r2SCAN meta-GGA gives Li8PtO6 [R-3, rhombohedral] a one-dimensional r.m.s. amplitude of vibration of lithium atoms at 298 K of 0.106 Å, a one-dimensional r.m.s. amplitude of vibration of platinum atoms at 298 K of 0.053 Å and a one-dimensional r.m.s. amplitude of vibration of oxygen atoms at 298 K of 0.078 Å.
r2SCAN+SOC gives B2 RhGa a calculated energy band gap of 0.00 eV.
r2SCAN meta-GGA predicts that Ni4AuZn5 [P4/mmm, tetragonal] has a K0 of 159 GPa.
r2SCAN meta-GGA predicts that Mg2FeIrGe2 [Ibam, orthorhombic] has a heat of formation of -0.29 eV atom⁻¹.
r2SCAN meta-GGA predicts that Mg3MnScN4 [P2/c, monoclinic] has a V/N of 11.9 Å^3/atom.
HSE06 hybrid DFT predicts that a Mn atom occupying an Au lattice site in K2AuP [Cmcm, orthorhombic] has an E(+1/0) - E_VBM of 0.80 eV and a donor ionization energy (+1/0) of 0.69 eV.
r2SCAN+DMFT at 600 K with a fixed double counting gives TaW3 [Fm-3m, cubic] a relative DMFT spectral weight of the magnetic ions at the poorer gap edge (taken as 0 for no gap or a gap set by a wide band) of 0.00 %.
r2SCAN meta-GGA gives Y3MnAl3SiGe [P-6, hexagonal] (AFM, alternating (10-10) planes) a mean density of states in a window of roughly ±0.4 eV centred on EF of 0.456 states/eV per atom and a largest atomic spin magnetic moment of 2.744 μ_B.
r2SCAN meta-GGA gives Y3BiRu4O14 [R-3m] a C11 of 327 GPa, a C12 of 136 GPa, a C13 of 140 GPa, a C33 of 323 GPa, a C44 of 88.3 GPa and a C14 of -2.9 GPa.
r2SCAN meta-GGA predicts that the silicon 2p core state in Ag2ZnSiO4 [Pc, monoclinic] (reference: silicon, in space group 227) has an EB referred to the valence-band maximum (VBM) of 99.76 eV, a BE shift of 0.97 eV, an initial-state BE shift of -0.83 eV and a final-state part of the XPS binding energy shift of 1.80 eV.
r2SCAN meta-GGA gives Li8IrO6 [R-3, rhombohedral] (remark: has imaginary modes) a softest phonon mode frequency (negative if unstable) of -76 cm-1.
r2SCAN meta-GGA predicts that a Pt atom occupying a Ni lattice site (site 3 of 3) in MoNi5 [Cmmm, orthorhombic] (1-in-30 replacement) has a mean density of states in a window of roughly ±0.4 eV centred on EF of 1.020 states/eV per atom.